Within r²SCAN, Zr2Au (C2/m, monoclinic) is found to have a M_tot of 0.00 μB per formula unit.

Y2C2S (C2/m, monoclinic) was studied in PBEsol, where its M_tot equals 0.00 μB per formula unit.

Ca9Al4 (I4/m) was studied in r²SCAN, where its M_tot equals 0.00 μB per formula unit.

HfZr4N4 (I4/m) was studied in r²SCAN, where its M_tot equals 0.00 μB per formula unit.

Sr3Mg5Se8 (R-3m) was studied in r2SCAN+rVV10, where its M_tot equals 0.00 μB per formula unit.

UPTe (I4/mmm, tetragonal) was studied in HISS (remark: other calculations of this phase find no net moment), where its M_tot equals 2.17 μB per formula unit.

Y3GaO (Pnma) was studied in r²SCAN, where its M_tot equals 1.97 μB per formula unit.

Within HSE06, MnFe5Ga4 (P4/mmm, tetragonal) (remark: doubtful: the cell isn't fully relaxed; another spin order may be lower) is found to have a M_tot of 18.25 μB per formula unit.

CdAlBiTe (R3m, rhombohedral) was studied in HSE06+D3, where its M_tot equals 0.00 μB per formula unit.

Within r²SCAN, K2AuBi (Cmcm, orthorhombic) is found to have a M_tot of 0.00 μB per formula unit.

Within r2SCAN+rVV10, K2Na3AuO4 (C2/m, monoclinic) is found to have a M_tot of 0.00 μB per formula unit.

Within r²SCAN, KLuMn2Te4 (Cm) is found to have a M_tot of 0.00 μB per formula unit.